At the r2SCANh, of the electrons alone, at long wavelengths level, B3 O6 Sb1 [C2] shows a birefringence of 0.185 and a refractive index of 1.777.
According to r2SCAN, of the electrons alone, at long wavelengths, Cs1 Ga1 S3 [P21/c] has a birefringence of 0.224 and a refractive index of 1.924.